First-principles data

- tetragonal LuO₄S₅U₄ (I4/mmm): r2SCAN magnetic moment 8.88 μB per formula unit
- rhombohedral Al₆Ca₃MgO₁₃ (R3m): r2SCAN magnetic moment 0.00 μB/formula unit
- tetragonal GeS2 (I-42d): PBEsol magnetic moment 0.00 μB/formula unit
- cubic Cl₆CuDyTl₂ (Fm3̄m): LDA (remark: another spin order may be lower) total spin moment 5.0 μB per formula unit
- rhombohedral InLiO₆Ti₂ (R32): r2SCAN magnetic moment per formula unit 0.00 μB
- trigonal BIr₁₀ (P3m1): r2SCAN net moment per formula unit 0.00 μB
- hexagonal O₃V (P6₃22): LDA (remark: doubtful: the run may have ended in a false, metastable or unconverged electronic or spin state) total spin moment 0.00 μB per formula unit
- trigonal Ba₃IrLu₂O₉ (P3̄m1): r2SCAN net magnetic moment 0.00 μB/formula unit
- NH4HCO2 (Pc): r²SCAN+rVV10 net moment 0.00 μB/formula unit
- orthorhombic CNNaS (Pnma): r2SCAN magnetic moment 0.00 μB per formula unit
- tetragonal FeRh₂Zn (I4/mmm): r2SCAN net moment 4.54 μB/formula unit
- rhombohedral Ag₄O₁₂Sn₃Zn₄ (R3m): r2SCAN magnetic moment 0.00 μB per formula unit